FePt4Ni4 [No. 139] by PET-OMat-S (machine-learned potential) -> conventional cell volume (18 atoms) 236.8 Å³
K2Rh2Se3S [Cm] by HSE06 -> unit cell volume 355.4 Å³, number of formula units Z 2
W3Mo4 [No. 139] by r²SCAN -> volume of the conventional unit cell 220.4 Å³, number of formula units Z 2, volume per atom 15.74 Å³
YAgSSe [No. 35] by r²SCAN -> volume of the conventional unit cell 371.2 Å³, number of formula units Z 4
CsLi2TlBr6 [No. 1] by r2SCAN+rVV10 -> unit cell volume (Z = 1) 315.6 Å³
Yb2O2Te [No. 164] by r²SCAN -> volume of the unit cell (Z = 1) 93.35 Å³
NaTlI [No. 63] by r2SCAN+rVV10 -> cell volume 783.4 Å³, number of formula units Z 8
MgHfPt2 [Fm-3m] by LDA -> unit cell volume 261.0 Å³, number of formula units Z 4
TiCu2Zn [No. 216] by SevenNet-0 (machine-learned potential) -> unit-cell volume (Z = 4) 217.2 Å³
Na2PdTe [No. 194] by PBE -> volume of the unit cell 193.4 Å³, number of atoms in the cell 8
CeCu2SiGe [No. 107] by PBE -> volume of the unit cell 170.5 Å³, number of atoms in the cell 10
MgSnN2 [No. 156] by PBE -> cell volume V 58.02 Å³, number of atoms in the cell 4, volume per atom 14.50 Å³
Ta2NbCo9 [P4/mmm] by PBE -> unit cell volume (Z = 1) 144.5 Å³, volume per atom 12.04 Å³
Ru2PtMn [Pmmm] by MACE-MPA-0 (machine-learned potential) -> unit cell volume (Z = 1) 56.16 Å³
Mo3ZrSe8 [No. 164] by rVV10 -> unit-cell volume 267.1 Å³, number of atoms in the cell 12, volume per atom 22.25 Å³
α-Si3N4 by GFN1-xTB (tight binding) -> volume of the conventional unit cell (28 atoms) 320.1 Å³
Pb2YInS5 [No. 36] by r2SCAN+rVV10 -> cell volume 879.8 Å³, number of formula units Z 4, volume per atom 24.44 Å³
PbZnBiH [P3m1] by optPBE-vdW -> unit-cell volume (Z = 1) 91.11 Å³, volume per atom 22.78 Å³
In4SeS3 [Pm] by LDA -> unit cell volume (8 atoms) 184.1 Å³, volume per atom 23.01 Å³
FeB-type MnB [Pnma] by PBE -> volume of the unit cell (8 atoms) 66.64 Å³
Na2Bi2SeS3 [No. 44] by SevenNet-l3i5 (machine-learned potential) -> unit cell volume 397.3 Å³, number of atoms in the cell 16
ZrSn3S8 [No. 166] by PBEsol -> cell volume V (hexagonal axes) 829.5 Å³, number of atoms in the cell 36, volume per atom 23.04 Å³
WMo2 [No. 69] by PBEsol -> volume of the conventional unit cell (Z = 4) 185.2 Å³
K2CaSnS4 [No. 10] by r2SCAN+D3(BJ)-ATM -> conventional cell volume 198.1 Å³, number of formula units Z 1
VAu2 [No. 71] by SevenNet-l3i5 (machine-learned potential) (remark: doubtful: it relaxed to a cell whose proportions differ from the given one's by over 8%) -> unit cell volume 101.5 Å³, number of atoms in the cell 6
LuSc3(BO3)4 [No. 155] by r²SCAN -> unit cell volume (hexagonal axes) 640.8 Å³, number of atoms in the cell 60
Sr3BiO6 [R-3] by r²SCAN -> unit cell volume (hexagonal axes) 496.3 Å³, number of atoms in the cell 30
PbTiSe3 [No. 160] by rev-vdW-DF2 -> cell volume (hexagonal axes) 373.5 Å³, number of formula units Z 3
Pd4SiGe [No. 187] by PBEsol -> volume of the conventional unit cell 85.65 Å³, number of atoms in the cell 6
CaInI3 [No. 63] by r²SCAN -> unit-cell volume (Z = 4) 804.7 Å³
33R-SiC [R3m] by PET-OMat-S (machine-learned potential) -> cell volume V (hexagonal axes) 692.2 Å³, number of formula units Z 33, volume per atom 10.49 Å³
MnIr2Ni6 [No. 2] by PET-OMat-S (machine-learned potential) (remark: not the ground state) -> volume of the conventional unit cell 106.6 Å³, number of atoms in the cell 9